Formula & Symmetry & Method & Conventional cell volume [Å³] & Number of atoms in the cell & Volume per atom [Å³] \\
\hline
ZnIn$_2$S$_2$Se$_2$ & Cmm2, orthorhombic & PBE & 372.7 & 14 & 26.62 \\